We ran r²SCAN on MnPtZn4 [P21/m] and found that its total magnetic moment per atom is 0.0 Bohr magnetons per atom.
We ran r2SCAN+rVV10 on ScI (scandium monoiodide) [P4/nmm, #129] and found that its total magnetic moment per atom is 0.0 Bohr magnetons per atom.